First-principles data

Task: estimate the GGA-PBEsol result for Heusler YCu<sub>2</sub>In.
Answer: electrical resistivity at 300 K 16.4 μΩ·cm

Task: estimate the r²SCAN result for KCuVO4 (I-4).
Answer: total magnetic moment per atom 0.00 Bohr magnetons per atom

Q: What does r2SCAN+rVV10 give for Li<sub>4</sub>CuCl<sub>5</sub> (C2/c)?
A: The mean atomic volume is 16.5 Å3/atom.

Task: estimate the HSE06, with the vacuum from r2SCAN result for the (100) face of Zn<sub>2</sub>BeTe<sub>3</sub> (Imm2).
Answer: surface ionization energy I from DFT-HSE06 5.60 eV and E<sub>vac</sub> − E<sub>C</sub> (HSE06) 2.83 eV

Q: What does GGA-PBEsol give for KCN (potassium cyanide) (R3m) (compare: mixture)?
A: The PBEsol band gap is 4.80 eV.

Task: estimate the PBE+D3(BJ) result for a sheet of HfSnS2Se2 (P2/m) (2 layers).
Answer: cleavage energy 0.37 J/m²

Task: estimate the GGA-PBE result for MgWPt8 (P4/m).
Answer: calculated E<sub>gap</sub> 0.00 eV

Task: estimate the isotropic Eliashberg theory in r2SCAN result for ErNb<sub>4</sub>C<sub>5</sub> (R-3m).
Answer: superconducting T<sub>c</sub> within the isotropic approximation to Eliashberg theory 16.4 K

Q: What does r2SCAN+rVV10 give for Al<sub>3</sub>CrO<sub>4</sub>(OH)<sub>4</sub> (Pm)?
A: The ρ<sub>calc</sub> is 3.83 g/cm^3, the formation energy ΔE<sub>cp</sub> relative to the most competing phases is 23 meV/atom and the E<sub>coh</sub> per atom is 5.33 eV per atom.

Q: What does r2SCAN+rVV10 give for ordered GaPSe<sub>0.75</sub>S<sub>3.25</sub> (P1)?
A: The calculated minimum vertical gap between the valence and conduction bands is 2.33 eV.

Q: What does GGA-PBEsol give for InAl<sub>2</sub>N<sub>3</sub> (P-3m1) (on the lattice of GaAl2N3)?
A: The mean nearest-neighbor separation is 2.020 angstrom and the average distance from the In site to its 6 nearest neighbors is 2.184 angstrom.

Task: estimate the revPBE+D3(BJ) result for ordered Sr<sub>0.5</sub>Ca<sub>0.5</sub>Te (P4/mmm).
Answer: mixing enthalpy with respect to Fm-3m SrTe and Fm-3m CaTe 24.88 meV/atom

Q: What does r2SCAN+rVV10 give for Hf<sub>2</sub>Ta<sub>3</sub>Re (R-3m)?
A: The ΔH<sub>f</sub> is -0.20 eV per atom.

Task: estimate the r²SCAN result for HoGa<sub>2</sub> (holmium digallide) (P6/mmm).
Answer: ρ<sub>calc</sub> 8.25 g/cm^3, formation energy ΔE<sub>cp</sub> relative to the most competing phases -76 meV/atom and total density of states (TDOS) at E<sub>F</sub> 0.35 per eV per atom

Q: What does r²SCAN give for Li<sub>2</sub>ZnO<sub>2</sub> (I4<sub>1</sub>/acd)?
A: The ΔH<sub>f</sub> is -1.51 eV per atom.

Q: What does r²SCAN give for InB3N4 (P3m1) (remark: doubtful: so small a gap may close between the k-points)?
A: The calculated E<sub>gap</sub> is 0.09 eV.

Q: What does r²SCAN give for Sr<sub>10</sub>V<sub>6</sub>O<sub>25</sub> (P-6)?
A: The ρ<sub>calc</sub> is 4.02 g/cm^3, the formation energy ΔE<sub>cp</sub> relative to the most competing phases is 13 meV/atom and the E<sub>coh</sub> per atom is 5.96 eV per atom.

Q: What does rVV10 give for a 2D slab of ZrPtSb<sub>2</sub>Br<sub>2</sub> (Pm) (1 layer) (remark: doubtful: the cells may differ in a second way, such as a distortion that only some of them made, so their differences needn't come from the stated change)?
A: The D(E) averaged from about 0.2 eV below to about 0.2 eV above E<sub>F</sub> is 0.576 states/eV per atom.

Q: What does GGA-PBEsol give for rutile magnesium fluoride (at 9 GPa)?
A: The change in cell volume is -7.237 %.

Task: estimate the PET-MAD-S 1.6 (machine-learned potential) result for ordered Ta<sub>0.5</sub>Nb<sub>0.5</sub>As<sub>0.5</sub>P<sub>0.5</sub> (Imm2) (remark: without LO-TO splitting).
Answer: highest Γ-point phonon frequency 356 cm-1

Task: estimate the HSE06 result for Rb<sub>2</sub>Cu<sub>2</sub>SnTe<sub>4</sub> (Fmm2).
Answer: ΔH<sub>f</sub> -0.60 eV per atom

Task: estimate the r2SCAN+rVV10 result for LiGaSiTe<sub>4</sub> (I-4).
Answer: calculated E<sub>gap</sub> 0.70 eV

Q: What does GGA-PBEsol give for NaNSiO (R3m)?
A: The wavenumber of the lowest-lying optical phonon at the Brillouin zone centre (negative if imaginary) is -53.21 cm-1.

Q: What does GGA-PBEsol give for CsK3I4 (Pm-3m)?
A: The bulk modulus B is 11 GPa.

Q: What does PET-OMAD-S (machine-learned potential) give for La<sub>4</sub>P<sub>3</sub>Te (Pm-3m)?
A: The ΔH<sub>f</sub> is -1.39 eV per atom.

Q: What does EAM (force field) give for B2 nickel monoaluminide (Pm-3m)?
A: The wavenumber of the lowest-lying optical phonon at the Brillouin zone centre (negative if imaginary) is 272.2 cm-1.

Q: What does r2SCAN+rVV10 give for Na2(HF2)F2 (P2/m)?
A: The ρ<sub>calc</sub> is 2.29 g/cm^3, the formation energy ΔE<sub>cp</sub> relative to the most competing phases is 45 meV/atom and the E<sub>coh</sub> per atom is 3.36 eV per atom.

Task: estimate the r2SCAN+rVV10 result for NaSbS<sub>2</sub> (sodium antimony disulfide) (Pm).
Answer: total magnetic moment per atom 0.00 Bohr magnetons per atom

Q: What does GGA-PBEsol give for ScInAlN<sub>3</sub> (P3m1) (+2% uniaxial strain along [0001])?
A: The calculated E<sub>g</sub> (direct) is 2.031 eV.

Task: estimate the r²SCAN result for Cr<sub>5</sub>O<sub>8</sub> (P-1).
Answer: mean atomic volume 9.7 Å3/atom

Q: What does HSE06 give for ordered Ta<sub>0.5</sub>Nb<sub>0.5</sub>BO<sub>4</sub> (I-4m2)?
A: The calculated E<sub>gap</sub> is 4.56 eV.

Q: What does PET-OMat-S (machine-learned potential) give for HfRuPtSi<sub>2</sub> (I-4m2)?
A: The single-crystal elastic constant C44 is 68.30 GPa, the polycrystalline Poisson's ratio ν (Hill average) is 0.314, the longitudinal wave velocity of the polycrystalline aggregate is 5.238 km/s, the polycrystalline shear wave velocity is 2.727 km/s and the elastic Debye temperature θ<sub>D</sub> is 363.1 K.